monoclinic Ba6O5F [C2/m], at T = 300 K by r2SCAN → median free path of the heat carriers 51 nm, median vg of heat-carrying phonons 2.1 km s⁻¹, κ-weighted median phonon relaxation time 20 ps
rhombohedral Y8P3Se4S [R-3m] by r2SCAN → Y 4d orbital occupancy per atom 2.1, P 3p orbital occupancy per atom 3.9, phosphorus 3p band centre (filled states only, Fermi level at zero) -3.53 eV, Se 4p orbital occupancy per atom 4.7, selenium 4p band centre (filled states only, Fermi level at zero) -4.76 eV, S 3p orbital occupancy per atom 4.7
interface of potassium tantalate with Ba0.5Sr0.5Sn0.5Ti0.5O3, coherently strained to (001)-oriented KTaO3 by a dielectric-dependent hybrid with spin–orbit coupling → valence band offset (KTaO3 relative to Ba0.5Sr0.5Sn0.5Ti0.5O3) 0.012 eV, calculated Eg(KTaO3) 3.775 eV, calculated Eg(Ba0.5Sr0.5Sn0.5Ti0.5O3) 5.162 eV
CaNiAgGe [P4/nmm] by r2SCAN → magnitude of CQ(Ge) 25.4 MHz, highest NQR transition frequency for Ge 4.24 MHz